* cubic NiPdAuSn (F$\bar{4}$3m): r²SCAN conventional cell volume 251.8 Å³, number of atoms in the cell 16, volume per atom 15.74 Å³